Calculated properties

In3Al4Sb7 (R3m) by vdW-DF-cx => calculated band gap 0.48 eV
Ba2NiAuAs2 (P-6m2) by sX-LDA => calculated band gap 0.00 eV